DFT results

Crystal & Space group & Method & Remark & Result \\
\hline
Mg$_3$Al$_2$Cd$_2$ & Cm & DFT (LDA) & - & unit-cell volume 269.3 Å³; number of formula units Z 2 \\
Hg$_3$ZnS$_2$Se$_2$ & Cm & DFT (r2SCAN) & doubtful & unit-cell volume (16 atoms) 417.2 Å³ \\
K$_2$AgAuO$_4$ & P$\bar{1}$ & SevenNet-l3i5+D3(BJ) (machine-learned potential) & - & unit-cell volume (Z = 1) 124.9 Å³ \\
NiCuAl$_2$ & P4/mmm & AM05 & - & unit-cell volume (4 atoms) 48.98 Å³ \\
Ca$_3$MgCu$_2$ & P4/mmm & DFT-PBEsol & - & unit-cell volume 145.2 Å³; number of atoms in the cell 6; volume per atom 24.20 Å³ \\
L12 Ni$_3$Mn & Pm$\bar{3}$m & SevenNet-0 (machine-learned potential) & - & unit-cell volume 45.07 Å³; number of atoms in the cell 4 \\
gamma-CuTi-type TiAg & - & MACE-MPA-0 (machine-learned potential) & - & unit-cell volume 69.04 Å³; number of formula units Z 2 \\
AgBi$_2$FeS$_5$ & P2/m & DFT (r2SCAN) & - & unit-cell volume 443.9 Å³; number of atoms in the cell 18 \\
GaBiIn2S6 & Cm & PBEsol+D3(BJ) & - & unit-cell volume 448.0 Å³; number of formula units Z 2 \\
BaCr(PO$_4$)$_2$ & P$\bar{3}$ & r2SCAN+U & - & unit-cell volume 154.1 Å³; number of atoms in the cell 12 \\
CaZn$_2$PBr$_3$ & Pm & r2SCAN+rVV10 & - & unit-cell volume (Z = 1) 187.5 Å³ \\
Ir2Si & Fm-3m & vdW-DF3-opt1 & - & unit-cell volume (12 atoms) 177.6 Å³ \\